rhombohedral Co3Nb in R-3m
functional: r²SCAN
Js: 0.45 T
degree of spin polarisation at the Fermi energy: -89 %
expt.: Co3Nb (C15, Fd-3m): saturation moment per atom = 0.128 μB

orthorhombic Co3Fe2Pt3 in Pmmm
functional: r²SCAN
Js: 1.47 T
degree of spin polarisation at the Fermi energy: -49 %

monoclinic HgK2Np3O12 in C2/m
functional: r²SCAN
Js: 0.036 T

hexagonal CeRu3Si2 in P6/mmm
functional: r²SCAN
Js: 0.051 T
degree of spin polarisation at the Fermi energy: 33 %

monoclinic Al9Pt3Y2 in C2/c
functional: r²SCAN
Js: 0.048 T
degree of spin polarisation at the Fermi energy: 76 %

rhombohedral Al7Co2Y3 in R-3m
functional: r²SCAN
Js: 0.13 T
degree of spin polarisation at the Fermi energy: -24 %

tetragonal Ca3Ga in P42/n
functional: r²SCAN
Js: 0.085 T
degree of spin polarisation at the Fermi energy: 80 %

orthorhombic AgNb14O36 in Immm
functional: r²SCAN
Js: 0.016 T
degree of spin polarisation at the Fermi energy: -27 %

tetragonal ScSnY in I4/mmm
functional: r²SCAN
Js: 0.13 T
degree of spin polarisation at the Fermi energy: 60 %

RbVTe2 in C2/c
functional: r²SCAN+rVV10
Js: 0.16 T
degree of spin polarisation at the Fermi energy: 100 %

tetragonal Al5Sc2Zr in I4/mmm
functional: r²SCAN
Js: 0.050 T
degree of spin polarisation at the Fermi energy: 24 %

tetragonal Ca10FGe6 in I-42m
functional: r²SCAN
Js: 0.019 T
degree of spin polarisation at the Fermi energy: -39 %

orthorhombic BiCu3IO8Se2 in Pmmn
functional: r²SCAN+rVV10
Js: 0.16 T

cubic FeNi2S4 in Fd-3m
functional: r²SCAN
Js: 0.19 T
degree of spin polarisation at the Fermi energy: -58 %

trigonal Cl8CsMgMn2 in P-3
functional: r²SCAN+U+rVV10
Js: 0.33 T
degree of spin polarisation at the Fermi energy: 100 %

VRhGa2 in Fm-3m
functional: r²SCAN
Js: 0.55 T
degree of spin polarisation at the Fermi energy: 25 %

YPt3O6 in Cmmm
functional: r²SCAN
Js: 0.028 T
degree of spin polarisation at the Fermi energy: -25 %

tetragonal IrMnZn2 in I4/mmm
functional: r²SCAN
Js: 0.89 T
degree of spin polarisation at the Fermi energy: -8 %

MnNiGa2 in P4/mmm
functional: r²SCAN
Js: 0.69 T
degree of spin polarisation at the Fermi energy: 8 %

V6Ni7 in R-3m
functional: r²SCAN
Js: 0.28 T
degree of spin polarisation at the Fermi energy: 27 %

tetragonal B2Fe2Y in I4/mmm
functional: r²SCAN
Js: 0.57 T
degree of spin polarisation at the Fermi energy: -8 %

orthorhombic Cu5Sc12Sn in Immm
functional: r²SCAN
Js: 0.019 T
degree of spin polarisation at the Fermi energy: -4 %

tetragonal Ba4InO in I41/a
functional: r²SCAN
Js: 0.040 T
degree of spin polarisation at the Fermi energy: 90 %

monoclinic MgNa2S4U in P2/m
functional: r²SCAN
Js: 0.13 T

trigonal CeCl6KSr in P-31c
functional: r²SCAN+U
Js: 0.038 T

hexagonal AuC2SbV4 in P-6m2
functional: r²SCAN
Js: 0.059 T
degree of spin polarisation at the Fermi energy: 15 %

trigonal AlIrO6Rh in P-31c
functional: r²SCAN
Js: 0.38 T
degree of spin polarisation at the Fermi energy: 8 %

orthorhombic Mg5NiPd6 in Immm
functional: r²SCAN
Js: 0.043 T
degree of spin polarisation at the Fermi energy: -18 %

hexagonal Bi2GaSc6 in P-62m
functional: r²SCAN
Js: 0.32 T
degree of spin polarisation at the Fermi energy: -61 %

monoclinic CeCs3Pu2Te6 in C2/m
functional: r²SCAN+rVV10
Js: 0.26 T

FeNi6Sn in P-6m2
functional: r²SCAN
Js: 0.75 T
degree of spin polarisation at the Fermi energy: -56 %

cubic EuIK2O6 in Fm-3m
functional: r²SCAN
Js: 0.48 T